{"formula": "LiMgTi₃VN₆", "sg": "C2", "case": "double counting: following, bands: pbesol, kelvin: 600", "xc": "PBEsol+DMFT at 600 K, paramagnetic", "paramagnet's gap by DMFT [eV]": 0.0}
{"formula": "NbMn₃Ir₅", "sg": "R3", "case": "double counting: fixed, kelvin: 600", "xc": "r2SCAN+DMFT at 600 K with a fixed double counting, paramagnetic", "paramagnet's gap by DMFT [eV]": 0.0, "largest instantaneous local moment along one axis by DMFT [μB]": 3.19}